At the r2SCAN level, CaCuSb$_{2}$ in P4/nmm shows an imaginary part of the interband dielectric function at 3 eV of 9.7 and an imaginary part of the interband dielectric function at 5 eV of 6.6.
At the r2SCAN level, La3Sn5 in Cmcm shows an imaginary part of the interband dielectric function at 3 eV of 17 and an imaginary part of the interband dielectric function at 5 eV of 8.5.